{"compound": "spinel MgCr2O4", "system": "temperature: 300", "method": "r²SCAN", "proportion of heat-carrying phonon scattering due to four-phonon interactions in an r2SCAN BTE calculation at 300 K [%]": 4.6, "phonon mean free path at 50% cumulative lattice thermal conductivity at 300 K (BTE, r2SCAN) [nm]": 225.2, "κ_lat/α_linear (r2SCAN, 300 K) [MW/m]": 11.83}
{"compound": "Ti3MoIr2", "space_group": "#65", "method": "LDA", "E_form [eV atom⁻¹]": -0.77}
{"compound": "Sn5Ge2Si9", "space_group": "#1", "method": "PBEsol", "computed HOMO-LUMO energy gap ΔE_HL [eV]": 0.000}
{"compound": "ZrFeRhGa", "space_group": "F-43m", "system": "-0.75% biaxial strain in the (001) plane", "method": "LDA (VWN)", "computed energy gap [eV]": 0.00}